DFT results

- CeRu2Ge2 [I4/mmm]: r²SCAN volume of the conventional unit cell (Z = 2) 182.5 Å³, volume per atom 18.25 Å³
- monoclinic aluminium monotelluride [C2/m]: r²SCAN unit cell volume 99.86 Å³, number of atoms in the cell 4